At the HSE06 hybrid DFT level, TmBaCsCl6 (P-31c, #163) (remark: 4f levels left out) shows a theoretical Eg of 6.82 eV.
At the r2SCAN meta-GGA level, SnAu2Ag2 (P4/mbm, #127) shows a resistivity–mean free path product along the worst axis of 13.5 ×10⁻¹⁶ Ω m².
According to r2SCAN meta-GGA, In2PtYb (Cmcm, #63) (remark: metallic, and in good metals electrons carry most of the heat) has a B/G of 2.58, a P-wave velocity VP of 3.40 km s⁻¹, a transverse acoustic velocity of 1.72 km s⁻¹, a mean sound speed of 1.92 km s⁻¹, a ΘD of 204 K and a κ_min of 0.48 W/mK.
At the r2SCAN meta-GGA level, a Ga-on-Ge substitution (site 6 of 8) in SnGe8Si3 (P1, #1) (1 in 16) shows a theoretical E_gap (HOMO-LUMO) of 0.000 eV.
At the MS1 level, Hf3C2 (P4/mbm) (on the lattice of Hf3B2) shows a density of states within about 0.2 eV of the Fermi energy of 0.718 states/eV per atom.
According to HSE06 + spin-orbit coupling, electrons in AuGeP (C2) has a S (600 K, doping 1e+18 cm⁻³) of -477 μV K⁻¹, a S (600 K, doping 1e+19 cm⁻³) of -305 μV K⁻¹, a S (600 K, doping 1e+20 cm⁻³) of -161 μV K⁻¹ and a S (600 K, doping 1e+21 cm⁻³) of -88 μV K⁻¹.
According to r2SCAN meta-GGA, Gd4Ba3O9 (R3, #146) has an asymptotic Curie temperature of -8.0 K.
According to r2SCAN meta-GGA, TmNiGe (Pnma) has an average Bader volume of Tm of 14.8 Å3, an average Bader volume of Ni of 15.8 Å3 and an average Bader volume of Ge of 20.0 Å3.
According to r2SCAN meta-GGA, ZrMg (P-3m1, #164) has an ε2^inter(3 eV) of 13 and an ε2^inter(5 eV) of 3.9.
At the r2SCAN meta-GGA level, Ca5Ga2N4 (Cmce) (at 600 K) shows a 100 × F_cubic/F_harmonic at classical thermal displacements of 28, a percent 4-phonon contribution to τ⁻¹ of heat-carrying phonons of 12 and a percentage contribution of tunneling to thermal conductivity of 16.
At the r2SCAN meta-GGA level, L21 PbMnRh2 shows a compression modulus of 168 GPa.
According to DFT (PBEsol), Ge2Si3C2 (R3m) has a density of states within about 0.4 eV of the Fermi energy of 0.178 states/eV per atom, a G_VRH of 38.77 GPa, a Hill-averaged Young's modulus of 104.1 GPa, a C11 of 155.7 GPa, a C12 of 42.15 GPa and a C13 of 99.36 GPa.
At the r²SCAN+rVV10 shifted to the HSE06 gap level, RuHg3O2F6 (P-3m1, #164) shows a theoretical onset energy in excess of the band gap Eg of 0.00 eV, an optical absorption edge at 10 μm⁻¹ (direct transitions only) of 3.98 eV, an optical absorption coefficient for vertical transitions at a wavelength of 589 nm of 0.00 per μm and a maximum theoretical PV efficiency for a 0.5-micrometer-thick absorber (direct absorption only) of 2.6 %.
According to r²SCAN with HSE06 band edges, interstitial Zn in Rb2ZnH4 (Pnma) has a double donor level (2+/+) above Ev of 2.37 eV, a double donor level (2+/+) below Ec of 2.83 eV, a donor level (+/0) above Ev of 2.38 eV, a donor level (+/0) below Ec of 2.81 eV, an acceptor level (0/-) above Ev of 4.67 eV and an acceptor level (0/-) below Ec of 0.52 eV.
At the r2SCAN meta-GGA level, Pt5Hf3 (P4/mmm, #123) shows an average partial charge on hafnium by Bader partitioning of 1.91 e and an average partial charge on platinum by Bader partitioning of -1.15 e.
At the r2SCAN meta-GGA level, AlMgSr (Imm2, #44) shows a ΔEf of -0.15 eV atom⁻¹.